CdGeSiO5 (P21) by HSE06 => magnetic moment 0.00 μB per formula unit
Y4Pt3Hg (Pm) by r2SCAN => magnetic moment per formula unit 0.00 μB